Formula & Symmetry & Case & Theory & Remark & Result \\
\hline
CuSrP$_{2}$O$_{7}$ & P2$_{1}$/c & at 300 K & r2SCAN meta-GGA & - & phononic part of the thermal conductivity 2.3 W m-1 K-1; monoisotopic lattice thermal conductivity 2.3 W m-1 K-1; lattice thermal conductivity at a grain size of 100 nm 1.9 W m-1 K-1; lattice thermal diffusivity α$_{L}$ 1.0 mm²/s; volumetric heat capacity at constant volume 2.23 MJ/(m³ K); heat-capacity-weighted relative anharmonic linewidth (% of phonon frequency) 2.1 \\
zinc indium tungsten oxide glass (In/(Zn+In+W) = 0.11, W/(Zn+In+W) = 0.1) & - & - & r2SCAN meta-GGA & a learned potential made the glass & static dielectric constant ε$_{0}$ 14.3 \\
AgSO3F & P21 & - & r2SCAN meta-GGA & - & energy offset between the first and second valence bands 0.05 eV \\
TiSbO$_{2}$ & Pmc2$_{1}$ & - & r²SCAN+U+rVV10 & - & average volume per atom 15.3 Å3/atom \\
GaInZnSe$_{2}$S$_{2}$ & P1 & - & r2SCAN meta-GGA & - & largest component of the Pockels tensor 4.22 pm/V; maximum electro-optic figure of merit n³r 62.7 pm/V; largest n³r divided by the dielectric constant along the field 6.54 pm/V \\
Sc3Au2Ga4 & C2/m & - & r2SCAN meta-GGA & - & CIE L* 77; CIELAB a* 0.00; yellowness (b*) 1; CIE 1976 a,b chroma 1 \\
YSc2Ir & Pnma & - & r2SCAN meta-GGA & - & principal component of the electric field gradient at the yttrium site 6.09 ×10²¹ V/m²; yttrium electric field gradient (EFG) asymmetry parameter 0.92; principal component of the electric field gradient at the scandium site 3.35 ×10²¹ V/m²; scandium electric field gradient (EFG) asymmetry parameter 0.88; abs(C$_{Q}$) for Sc 17.8 MHz; highest-frequency Sc NQR line 3.50 MHz \\
ScZnBa$_{2}$Se$_{5}$ & Cmc2$_{1}$ & - & r²SCAN+rVV10 & - & average volume per atom 27.5 Å3/atom \\
SrLa3Cr2Ru2O12 & P1 & - & r²SCANh & - & calculated band-gap energy 0.78 eV \\
Bi$_{2}$Rh$_{2}$Sr & P2$_{1}$/m & - & r2SCAN meta-GGA & - & modulus of rigidity (G) 13.5 GPa; Young modulus 38.6 GPa; Poisson's ratio (μ) 0.43; ρ$_{calc}$ 9.77 g/cm3; hydrostatic bulk modulus 85.9 GPa; A$_{U}$ 5.2 \\
Hf$_{4}$CaSr$_{3}$O$_{12}$ & Pm & - & r2SCAN meta-GGA & - & average partial charge on strontium by Bader partitioning 1.61 e; average partial charge on calcium by Bader partitioning 1.62 e; average partial charge on hafnium by Bader partitioning 2.68 e; average partial charge on oxygen by Bader partitioning -1.43 e \\
Zr$_{2}$HfMgN$_{4}$ & P2/m & - & r2SCAN meta-GGA & - & visible light transmittance of a 10 nm film 75 %; width of the hyperbolic region 0.00 eV; average interband contribution to Im(ε) in the 800–2500 nm range 3.5 \\
CuAgBaS$_{2}$ & Cmme & - & r2SCAN meta-GGA & - & energy offset between the first and second valence bands 0.73 eV \\
alpha-quartz GeO2 & P3121 & P on Ge's site next to a vacancy of Ge & HSE06 hybrid DFT & the host may rearrange around P_Ge–v_Ge(0); P_Ge–v_Ge can rearrange into a lower defect; v_Ge can rearrange into a lower defect & binding energy of the complex for P$_{\mathrm{Ge}}$ (q = +1) + V$_{\mathrm{Ge}}$ (q = -1) → (P$_{\mathrm{Ge}}$–V$_{\mathrm{Ge}}$) (q = 0) (positive means attraction) 2.05 eV \\
BaGeIrO6 & P312 & - & r2SCAN meta-GGA & - & F$_{vib}$(50 K) 68 meV atom⁻¹; F$_{vib}$(100 K) 65 meV atom⁻¹; F$_{vib}$(200 K) 55 meV atom⁻¹; F$_{vib}$(298 K) 37 meV atom⁻¹; F$_{vib}$(600 K) -52 meV atom⁻¹; F$_{vib}$(1000 K) -226 meV atom⁻¹ \\
Ba2IrAu3Sn4 & P-4m2 & - & r2SCAN meta-GGA & - & average volume per atom 25.6 Å3/atom \\
YSr$_{2}$GeS$_{5}$ & Cmc2$_{1}$ & - & r2SCAN meta-GGA & - & modulus of rigidity (G) 25.7 GPa; Young modulus 65.0 GPa; Poisson's ratio (μ) 0.27; ρ$_{calc}$ 3.74 g/cm3; hydrostatic bulk modulus 44.2 GPa; A$_{U}$ 0.90 \\
FrZnCmTe$_{3}$ & Cmcm & - & r²SCAN+rVV10 & - & Te 5s-band center vs. VBM (occupied states) -10.46 eV; Te 5p orbital occupancy per atom 4.8; Te 5p-band center vs. VBM (occupied states) -1.78 eV \\
chalcopyrite In$_{0.5}$Ga$_{0.5}$As & - & Ga$_{\mathrm{i}}$, in the growth that favours it most & r²SCAN+rVV10 with HSE06 band edges & further charges may be stable & formation energy in the +2 charge state with the Fermi level at the valence band maximum 1.86 eV; formation energy in the +1 charge state with the Fermi level at the valence band maximum 1.78 eV; formation energy in the 0 charge state with the Fermi level at the valence band maximum 2.63 eV \\
MnFr$_{2}$F$_{6}$ & Fm$\bar{3}$m & - & r²SCAN+U & - & Curie-Weiss temperature θ$_{CW}$ -0.71 K \\
MgRh3Ga2 & P-3m1 & - & r2SCAN meta-GGA & - & average volume per atom 13.7 Å3/atom \\
MnS$_{2}$O$_{8}$ & R3 & - & HSE06 hybrid DFT & - & maximum absolute local magnetic moment on Mn (atomic-sphere integration) 2.79 Bohr magnetons \\
HgCu$_{2}$SiTe$_{2}$Se$_{2}$ & Fmm2 & temperature: 300, mass of: Hg, mass: 65.0 & Boltzmann equation in the hybrid HSE06, with Hg's mass set to 65 & - & HSE06 Boltzmann-transport mean phonon thermal conductivity at 300 K with mass substitution on one element 1.34 W m-1 K-1; κ$_{L}$ along the highest-κ$_{L}$ direction with one element's mass modified (BTE, HSE06, 300 K) 1.51 W m-1 K-1; phonon thermal conductivity κ$_{ph}$ in the lowest-κ direction at 300 K, from the Boltzmann equation with the HSE06 hybrid functional and a modified mass for one element 1.23 W m-1 K-1; κ$_{L}$,max/κ$_{L}$,min at 300 K (HSE06 phonon BTE, mass of one element altered) 1.23; HSE06-BTE mean phonon thermal conductivity κ$_{ph}$ at 300 K with no isotope disorder and the mass of one element substituted 1.35 W m-1 K-1; mean relative phonon linewidth at 300 K (BTE, HSE06, one element's mass changed) 5.66 % \\
GeAs$_{4}$Te$_{7}$ & P$\bar{3}$m1 & - & r²SCAN+rVV10 & - & Ge 4s orbital occupancy per atom 1.8; Ge 4s-band center vs. VBM (occupied states) -7.47 eV; Ge 4p orbital occupancy per atom 2.2; Ge 4p-band center vs. VBM (occupied states) -4.10 eV; As 4s orbital occupancy per atom 1.9; As 4s-band center vs. VBM (occupied states) -10.89 eV \\